Computed values

rev-vdW-DF2 predicts that Zr2CI2 (R-3m) has a cell volume V (hexagonal axes, 15 atoms) of 343.2 Å³.
LDA predicts that rock-salt InN (Fm-3m) has a conventional cell volume (8 atoms) of 100.0 Å³ and a volume per atom of 12.50 Å³.
PBEsol gives TaV2W3 (Amm2) a cell volume V of 180.9 Å³ and a number of atoms in the cell of 12.
LDA gives Ca3WO6 (C2/m) a unit cell volume (20 atoms) of 251.5 Å³.